Calculated properties

Formula  Space group  Theory  Quadrupole coupling size (La) [MHz]  Highest NQR line (La) [MHz]  Field gradient Vzz (Mn) [×10²¹ V/m²]  Field gradient's asymmetry (Mn)  Quadrupole coupling size (Mn) [MHz]  Highest NQR line (Mn) [MHz]
monoclinic LaMnO6SbSr  Pc  r2SCAN+U  56.9  12.1  0.46  0.88  3.67  0.992